Calculated properties

| Crystal | Space group | Theory | Result |
|---|---|---|---|
| Sr2Ca6RhAg | Fm-3m | r2SCAN | shear modulus of elasticity 11.9 GPa; E-modulus 30.5 GPa; ν 0.28; density 2.67 g/cm³; bulk modulus under hydrostatic loading 23.2 GPa; universal anisotropy factor AU 0.18 |
| Li3Ni5O10 | P1 | r²SCAN+U | shear modulus of elasticity 62 GPa; E-modulus 157 GPa |
| ZrNi3Si2 | C2/m | r2SCAN | shear modulus of elasticity 89.0 GPa; E-modulus 231 GPa; ν 0.30; density 6.89 g/cm³; bulk modulus under hydrostatic loading 191 GPa; universal anisotropy factor AU 0.34 |
| LiNi4O5 | I4/m | r2SCAN | shear modulus of elasticity 97 GPa; E-modulus 248 GPa |
| Sr3O2(AsO4) | Cmc21 | r2SCAN | shear modulus of elasticity 27.8 GPa; E-modulus 72.6 GPa; ν 0.30; density 4.32 g/cm³; bulk modulus under hydrostatic loading 60.8 GPa; universal anisotropy factor AU 0.54 |
| ZnGa7Al4 | P-1 | r2SCAN | shear modulus of elasticity 10.4 GPa; E-modulus 29.6 GPa; ν 0.43; density 5.49 g/cm³; bulk modulus under hydrostatic loading 69.0 GPa; universal anisotropy factor AU 0.52 |
| Rb7Li5Cd3Mn2Fe2Se14 | C2 | r²SCAN+rVV10 | shear modulus of elasticity 15 GPa; E-modulus 38 GPa |
| NbNiPt5 | P4/mmm | r2SCAN | shear modulus of elasticity 96.0 GPa; E-modulus 253 GPa; ν 0.32; density 17.2 g/cm³; bulk modulus under hydrostatic loading 231 GPa; universal anisotropy factor AU 0.67 |
| caesium hexafluoroantimonate (CsSbF6) | R-3 | r2SCAN | shear modulus of elasticity 6.9 GPa; E-modulus 17.8 GPa; ν 0.30; density 4.24 g/cm³; bulk modulus under hydrostatic loading 14.6 GPa; universal anisotropy factor AU 3.3 |
| TiVN | P31m | r2SCAN | shear modulus of elasticity 134 GPa; E-modulus 342 GPa |
| Sr5Ag5Zn2 | C2/m | r2SCAN | shear modulus of elasticity 12.2 GPa; E-modulus 32.6 GPa; ν 0.34; density 5.33 g/cm³; bulk modulus under hydrostatic loading 33.3 GPa; universal anisotropy factor AU 0.92 |
| Ca2HfO4 | Pbam | r2SCAN | shear modulus of elasticity 76 GPa; E-modulus 192 GPa |
| NiCu2P | R3m | r2SCAN | shear modulus of elasticity 41.5 GPa; E-modulus 114 GPa; ν 0.37; density 7.47 g/cm³; bulk modulus under hydrostatic loading 147 GPa; universal anisotropy factor AU 0.85 |
| NbCo2Zn | P4/mmm | r2SCAN | shear modulus of elasticity 78.0 GPa; E-modulus 203 GPa; ν 0.30; density 8.70 g/cm³; bulk modulus under hydrostatic loading 167 GPa; universal anisotropy factor AU 0.61 |
| Y6SiP2S3 | C2/m | r2SCAN | shear modulus of elasticity 59.8 GPa; E-modulus 146 GPa; ν 0.22; density 4.42 g/cm³; bulk modulus under hydrostatic loading 87.2 GPa; universal anisotropy factor AU 0.49 |
| Lu3ScO6 | R-3 | r2SCAN | shear modulus of elasticity 75 GPa; E-modulus 196 GPa |